Simulation summary

| crystal | symmetry | system | method | average distance between Ge and its 5 nearest neighbours [Å] | average distance between Si and its 5 nearest neighbours [Å] |
|---|---|---|---|---|---|
| BaSrNi2Zn2Si2Ge2 | P2 | 2 + 2 superlattice | r2SCAN meta-GGA | 2.554 | 2.474 |